DFT results

- FeCoP (Pnma), (210) surface: r²SCAN surface energy 1.6 J/m2
- Ga3AsSb2 (P3m1): r²SCAN elastic Debye temperature 287.5 K